* Cs2ThB6O12 [R-3]: r2SCAN+rVV10 volume of the unit cell (hexagonal axes) 902.8 Å³, number of formula units Z 3
* chalcopyrite CuBSe2 [I-42d]: PBE cell volume 276.3 Å³, number of atoms in the cell 16
* L-antimony(III) oxyfluoride [Pnma]: r2SCAN cell volume V (Z = 4) 202.8 Å³, volume per atom 16.90 Å³
* InAlO3 [R3m]: PBEsol volume of the unit cell (hexagonal axes) 163.9 Å³, number of formula units Z 3
* HgZn5Te6 [P3m1]: Stillinger-Weber (force field) volume of the conventional unit cell (Z = 1) 350.5 Å³, volume per atom 29.21 Å³
* chalcopyrite copper gallium diselenide [I-42d]: r2SCAN cell volume V 349.4 Å³, number of formula units Z 4
* SnGe4O5 [C2/m]: SevenNet-l3i5 (machine-learned potential) (remark: doubtful: it relaxed to a cell whose proportions differ from the given one's by over 8%) unit cell volume 271.7 Å³, number of formula units Z 2
* PbMgCd2Zn2Se6 [Cm]: r2SCAN+SOC volume of the conventional unit cell (Z = 2) 643.2 Å³, volume per atom 26.80 Å³
* Rh2Ga2Sn [P-3m1]: rev-vdW-DF2 unit cell volume 86.44 Å³, number of atoms in the cell 5
* Sc2NbCrC3 [C2/m]: r2SCAN unit-cell volume 367.6 Å³, number of atoms in the cell 28
* Ba2Zn2Se3S [Pm]: PET-OMat-S+D3(BJ) (machine-learned potential) cell volume V 271.3 Å³, number of atoms in the cell 8
* LuAuSn [F-43m]: PBEsol unit cell volume (Z = 4) 282.0 Å³, volume per atom 23.50 Å³